Computed values

formula & space group & case & functional & remark & result \\
\hline
PtNiCo2 & P4/mmm, tetragonal & - & r2SCAN & - & volume per atom 12 Å³ per atom \\
CrB-type ScSi & - & - & r²SCAN+SOC & - & DOS within ~0.4 eV of EF 0.487 states/eV per atom \\
Pd3Cd & P63/mmc & - & HSE06 & - & DOS within ~0.4 eV of EF 0.590 states/eV per atom \\
Fm-3m Al(110) on Cmc21 Ca3Ti2O7(100), fit 3 & - & - & r²SCAN+rVV10 & - & minimum atom–atom distance between film and substrate 1.80 angstrom; potential step due to the interface dipole 2.65 eV \\
ZnCa2O3 & Cmc21, orthorhombic & - & HSE06 & - & volume per atom 15 Å³ per atom \\
WFeB3 & Cmcm & - & r2SCAN & - & E_form -0.2 eV per atom \\
Sn5S6 & C2/m, monoclinic & - & r²SCAN+rVV10 & - & dν/dP of the highest-wavenumber mode 5.7 cm-1/GPa; mode gamma of the highest-energy phonon 1.20; lowest mode Grüneisen constant from 50 cm-1 upwards -0.24; bulk modulus of elasticity 46 GPa \\
ZnAsF5 & C2/c & O on F's site, site 8f at 0.22 0.42 0.46, in the growth that favours it most & r²SCAN with HSE06 band edges & further charges may be stable & charge-state +1 formation energy (EF at the VB maximum) -1.75 eV; charge-state -1 formation energy (EF at the VB maximum) 3.25 eV \\